{"formula": "Nb3Pt(110) (Pm-3n)/CdSe(110) (F-43m)", "xc": "r²SCAN+rVV10", "minimum interfacial distance [angstrom]": 2.57, "interfacial dipole energy [eV]": -0.65}